Computed values

DFT (r2SCAN) run on Sc4SiS3 [I4/mmm] finished: scandium 3d density of states at the Fermi energy per eV per scandium atom = 0.61, silicon 3p density of states at the Fermi energy per eV per silicon atom = 0.13, sulfur 3p density of states at the Fermi energy per eV per sulfur atom = 0.053